Computed values

Crystal, Symmetry, Theory, Result
Bi2Sb2Te3Se3, R3m, r²SCAN+rVV10, conventional cell volume (hexagonal axes) 930.0 Å³; number of formula units Z 3; volume per atom 31.00 Å³
cubic Mg3BiH3, Pm-3m, DFT (PBE), unit-cell volume (7 atoms) 152.2 Å³
rhombohedral ordered CdSe0.75Te0.25, R3m, DFT (PBEsol), volume of the unit cell (hexagonal axes) 709.6 Å³; number of atoms in the cell 24
InGaO3, Cmc21, rev-vdW-DF2, unit cell volume 254.0 Å³; number of formula units Z 4
tetragonal CaTiO3, I4/mcm, DFT (r2SCAN), cell volume 224.9 Å³; number of formula units Z 4
rhombohedral ordered Ba0.5Sr0.5TlI3, R3, mBEEF, cell volume (hexagonal axes) 1557 Å³; number of atoms in the cell 30
tetragonal YbSn, P4/mmm, DFT (r2SCAN), unit-cell volume 52.80 Å³; number of atoms in the cell 2; volume per atom 26.40 Å³
MgBr2, P-3m1, revPBE+D3, unit cell volume 77.67 Å³; number of atoms in the cell 3